Calculated properties

r2SCAN run on hexagonal BaGa(BO₃)F₂ (P6₃/m, #176) finished: B/G = 1.81, compressional wave velocity = 5.16 km/s, transverse wave speed cT = 2.91 km/s, average acoustic velocity = 3.24 km/s, Debye temperature = 416 K, amorphous limit of the lattice thermal conductivity = 1.1 W/(m·K)
r2SCAN+rVV10 run on monoclinic Fr₂PbBi₂ (C2/m, #12) finished: main component Vzz of the EFG tensor at Pb = 11.4 ×10²¹ V/m², Pb quadrupolar asymmetry parameter ηQ = 0.81
r2SCAN run on orthorhombic La₂Pd₅Ga₃ (Ibam, #72) finished: reflectivity at 450 nm = 51 %, reflectivity at 550 nm = 51 %, reflectivity at 633 nm = 56 %, reflectivity at 650 nm = 57 %
r2SCAN run on La3Cu4P4O2 (I4/mmm) finished: number of 3p electrons per phosphorus atom in filled states = 3.9, centre of gravity of the occupied P 3p states with respect to the Fermi energy = -3.53 eV, number of 2p electrons per oxygen atom in filled states = 4.7, centre of gravity of the occupied O 2p states with respect to the Fermi energy = -3.36 eV
r2SCAN run on LuHPo (P-6m2) finished: main component Vzz of the EFG tensor at Lu = 4.76 ×10²¹ V/m², Lu quadrupolar asymmetry parameter ηQ = 0.00, magnitude of CQ(Lu) = 402 MHz, highest zero-field quadrupole resonance frequency of the Lu nuclei = 86.1 MHz, main component Vzz of the EFG tensor at H = -0.34 ×10²¹ V/m², H quadrupolar asymmetry parameter ηQ = 0.00
HSE06 run on bixbyite yttrium oxide, defect pair of a N atom occupying an O lattice site and a missing Y atom (remark: N_O–v_Y(-4) may not be converged) finished: Eb for (N_{O}-v_{Y}) (q = -4) formed from N_{O} (q = -1) + v_{Y} (q = -3) (positive if bound) = -1.55 eV
r2SCAN run on tetragonal Au₆InSb (I4/mmm, #139) finished: DOS at EF with SOC = 0.28 per eV per atom
r2SCAN+rVV10 run on orthorhombic TaNi₂Se₂ (Pnma, #62) finished: calculated density = 8.86 g/cm^3, energy above the convex hull of competing phases = 18 meV per atom, cohesive energy = 5.28 eV per atom, DOS at EF = 0.55 per eV per atom
r2SCAN run on calcium metagermanate perovskite (Pnma, #62), (010)-oriented surface, terminated by O over Ge, from the bulk band edges finished: surface ionisation energy = 7.45 eV
r2SCAN+rVV10 run on tetragonal SmAuSb₂ (P4/nmm, #129) finished: number of 5p electrons per antimony atom in filled states = 3.5, centre of gravity of the occupied Sb 5p states with respect to the Fermi energy = -3.08 eV
MACE-MPA-0 (machine-learned potential) run on η-Ti₃N₂ finished: softest optical mode frequency at q = 0 (negative if unstable) = 151.0 cm⁻¹
r2SCAN+rVV10 shifted to the HSE06 gap run on Rb2Na3I5 (C2/m) finished: long-wavelength limit of the optical refractive index n∞ = 1.77, electronic part of the relative permittivity (εel) = 3.13, refractive index n (λ = 589 nm) = 1.81, static electronic birefringence = 0.013, optical birefringence at 589 nm = 0.015, V-number = 26
r2SCAN run on orthorhombic potassium hexafluorozirconate (K₂ZrF₆) (Cmcm, #63) finished: calculated density = 3.64 g/cm^3 [experiment: density = 3.58 g/cm³ (orthorhombic)]
r2SCAN run on CaMgOS (Pca21) finished: bulk modulus B = 76 GPa
r2SCAN run on orthorhombic GdCuSnSe₂S (Cmcm, #63) finished: mean energy of the filled tin 5s states measured from the valence band edge = -5.94 eV, number of 5p electrons per tin atom in filled states = 1.5, number of 4p electrons per selenium atom in filled states = 4.6, mean energy of the filled selenium 4p states measured from the valence band edge = -2.74 eV, number of 3p electrons per sulfur atom in filled states = 4.8, mean energy of the filled sulfur 3p states measured from the valence band edge = -3.31 eV
r2SCAN run on tetragonal BaNd₂CoS₅ (I4/mcm, #140) finished: maximum sphere-projected spin moment ms without 4f moments = 2.26 Bohr magnetons